TiS2 (P-3m1, no. 164) by LDA => volume of the conventional unit cell (Z = 1) 51.78 Å³